First-principles data

Compound  Space group  Case  Theory  Result
Bi₂Te₂Se₀.₆S₀.₄  R3̄m, No. 166  random-alloy phase  r2SCAN+rVV10  mixing energy 1.9 meV/atom; alloy interaction parameter 0.039 eV per shared site; density 7.49 g/cc; relative volume of mixing ΔV_mix/V_Vegard -0.2 %
ε-In₂S₃  -  -  DFT (r2SCAN)  principal EFG component Vzz at the In site 2.76 ×10²¹ V/m²; η of the EFG at In 0.00; abs(CQ) for In 51.5 MHz; maximum indium nuclear quadrupole resonance (NQR) frequency 8.59 MHz; principal EFG component Vzz at the S site -5.46 ×10²¹ V/m²; η of the EFG at S 0.67
Au₃Cr  P6₃/mmc, No. 194  parallel spin alignment  WC  D(E) averaged from about 0.4 eV below to about 0.4 eV above EF 0.641 states/eV per atom; spin polarization ratio near the Fermi energy 32.44 %; maximum spin magnetic moment on a single atom 3.654 μB
SnNi₃  Pmmn, No. 59  -  DFT (r2SCAN)  ε2^inter(0.5 eV) 70; ε2^inter(0.75 eV) 43; ε2^inter(1 eV) 33; ε2^inter(1.25 eV) 29; ε2^inter(1.5 eV) 24; ε2^inter(2 eV) 15
Ga₂NiFe₅  I4/mmm, No. 139  -  CHGNet 0.3.0 (machine-learned potential)  lowest zone-center optical phonon frequency (negative if imaginary) -79.29 cm^-1
Mg₂CaAs₂  P3̄m1, No. 164  -  DFT (PBEsol)  calculated energy gap 1.14 eV
Fe2Pd4CuPt  Cmmm  at 8 GPa  DFT (PBEsol)  net magnetic moment μ 0.94 Bohr magnetons per atom
Ni(111) on top of Ta₂O₅(110)  -  -  r2SCAN+rVV10 with HSE06 band edges  Schottky barrier Φn 1.75 eV